Formula, Space group, System, Functional, Remark, Result, experiment
La3InO6, Ia-3, -, r2SCAN, -, density ρ 6.12 g cm⁻³; decomposition energy (negative if stable) 104 meV/atom; E_coh 6.25 eV per atom, -
Sr6TaO8, Fm-3m, -2% biaxial strain in the (001) plane, r2SCAN, -, density ρ 5.373 g cm⁻³; mean NN distance 2.280 Å; shortest bond length from O to its first coordination sphere 2.014 Å; longest O–neighbour distance in the first coordination sphere 2.582 Å; (001) out-of-plane strain 1.289 %, -
calcite-type vanadium(III) borate, -, -, r²SCAN+U, -, density ρ 4.05 g cm⁻³; decomposition energy (negative if stable) -41 meV/atom, -
"a-Nb–Hf–O (22.5 at.% Nb, 7.1 at.% Hf and 70.4 at.% O)", -, -, r²SCAN+rVV10, a learned potential made the glass, density ρ 5.23 g cm⁻³, -
Rb2Sn2Te3, P2_1/c, -, r²SCAN+rVV10, -, density ρ 4.76 g cm⁻³; decomposition energy (negative if stable) 45 meV/atom; E_coh 3.01 eV per atom, -
Mg2Nb3W5, P4/nmm, -, r2SCAN, -, density ρ 11.67 g cm⁻³; decomposition energy (negative if stable) 38 meV/atom; E_coh 6.27 eV per atom; Fermi-level density of states 0.50 per eV per atom, -
CsAuO, Cmcm, -, r2SCAN, -, "density ρ 6.223 g cm⁻³; mean NN distance 2.339 Å; lattice constant a 5.810 Å; lattice parameter b 10.69 Å; c-axis lattice parameter 5.943 Å; ⟨dNN⟩ (O site, 2-fold coordination) 2.019 Å", "CsAuO (tetragonal, KAgO type, I-4): density 7.26 g/cm³ (directly measured density)"
P2S7, P2_1/c, -, r²SCAN+rVV10, -, density ρ 2.16 g cm⁻³; decomposition energy (negative if stable) -10 meV/atom; E_coh 3.35 eV per atom, -